We ran r2SCAN+rVV10 on SnS (F-43m) and found that its cell volume (8 atoms) is 267.8 Å³ and its volume per atom is 33.47 Å³. When Bi17W3O33 (P1, no. 1) is calculated with r2SCAN+U, the cell volume V is 853.8 Å³ and the number of formula units Z is 1. We ran r²SCAN on Sb2Si2O7 (C2/m, no. 12) and found that its cell volume V (Z = 2) is 293.3 Å³. When W3MoSeS5Te2 (Pm) is calculated with PET-OMat-S+D3(BJ) (machine-learned potential), the unit-cell volume is 237.6 Å³ and the number of atoms in the cell is 12. When zircon TbVO4 is calculated with r2SCAN+rVV10, the unit-cell volume (24 atoms) is 319.2 Å³ and the volume per atom is 13.30 Å³. We ran r2SCAN+rVV10 on SrSn2SbAs (C2/m) and found that its unit cell volume (20 atoms) is 597.5 Å³ and its volume per atom is 29.88 Å³. When La4AgAl (P4/mmm, no. 123) is calculated with r2SCAN+rVV10, the cell volume is 176.5 Å³, the number of formula units Z is 1 and the volume per atom is 29.42 Å³. When BaSr2InN (P4/mmm, no. 123) is calculated with r2SCAN+rVV10, the unit cell volume is 154.3 Å³ and the number of formula units Z is 1. We ran r²SCAN on ThIr2O6 (P-31m, no. 162) and found that its unit cell volume is 117.9 Å³ and its number of atoms in the cell is 9. We ran r²SCAN on TiTa4Ru5 (P4/mmm, no. 123) and found that its unit cell volume (10 atoms) is 155.1 Å³. When SrPtIn2 (Cmcm) is calculated with GGA-PBE, the unit cell volume is 402.4 Å³, the number of atoms in the cell is 16 and the volume per atom is 25.15 Å³. When CrN (I4/mmm, no. 139) is calculated with MS2, the cell volume (4 atoms) is 35.62 Å³ and the volume per atom is 8.906 Å³. We ran rigid-ion Morse (force field) on Mg2TiSnO6 (R3, no. 146) and found that its unit-cell volume (hexagonal axes, Z = 3) is 330.0 Å³. We ran r²SCAN on LaSc2O4 (R-3m, no. 166) and found that its volume of the unit cell (hexagonal axes) is 309.8 Å³ and its number of atoms in the cell is 21. When WMoSi2 (Imm2) is calculated with HISS, the unit cell volume is 115.4 Å³ and the number of formula units Z is 2. When CuAu-ordered CuGaS2 (P-4m2, no. 115) is calculated with r²SCAN, the unit cell volume is 74.32 Å³ and the number of formula units Z is 1. We ran r²SCAN on Ba2TiPoO6 (Fm-3m) and found that its unit cell volume is 590.8 Å³ and its number of formula units Z is 4. When HfTiO4 (P-421m, no. 113) is calculated with GGA-PBEsol, the unit-cell volume is 136.0 Å³, the number of atoms in the cell is 12 and the volume per atom is 11.34 Å³. We ran r²SCAN on KAlWO5 (P-3m1, no. 164) and found that its unit cell volume (16 atoms) is 236.6 Å³. We ran PET-OMAD-S (machine-learned potential) on Cd3Hg2SSe4 (R3m, no. 160) and found that its cell volume V (hexagonal axes) is 830.9 Å³, its number of formula units Z is 3 and its volume per atom is 27.70 Å³. We ran HSE06+D3(BJ) on Hf2Zr2Se4STe3 (Pm, no. 6) and found that its unit cell volume (12 atoms) is 304.5 Å³ and its volume per atom is 25.38 Å³. We ran DFT-LDA on CaTe (P63/mmc, no. 194) and found that its unit cell volume is 122.4 Å³ and its number of atoms in the cell is 4. When Ti2Rh8Zn3InGa2 (I4/mmm, no. 139) is calculated with PET-MAD-S 1.6 (machine-learned potential), the cell volume (32 atoms) is 452.0 Å³. When ZrMoN2 (P-3m1, no. 164) is calculated with PET-MAD-S 1.6 (machine-learned potential), the cell volume (Z = 1) is 45.05 Å³. We ran GGA-PBEsol on GdIn3 (Pm-3m) and found that its unit cell volume (Z = 1) is 96.12 Å³ and its volume per atom is 24.03 Å³. We ran r²SCAN on Ca2Ni4GaGe3 (P-4m2, no. 115) and found that its unit cell volume (Z = 1) is 161.3 Å³. When InGaAsP (I212121, no. 24) is calculated with SevenNet-l3i5 (machine-learned potential), the unit cell volume (16 atoms) is 401.0 Å³. When Ti2RuCu (P4mm) is calculated with GGA-PBEsol, the cell volume is 56.27 Å³ and the number of formula units Z is 1. When zircon-type BNbO4 is calculated with SevenNet-0 (machine-learned potential), the cell volume V (Z = 4) is 221.3 Å³. We ran MACE-MPA-0 (machine-learned potential) on PbF2 (Fm-3m) and found that its volume of the conventional unit cell is 217.2 Å³ and its number of formula units Z is 4. We ran DFT-LDA on CoPd7 (Fm-3m, no. 225) and found that its conventional cell volume is 441.9 Å³ and its number of atoms in the cell is 32. When Al2Cu (P-3m1, no. 164) is calculated with revPBE, the unit cell volume is 44.75 Å³, the number of formula units Z is 1 and the volume per atom is 14.92 Å³.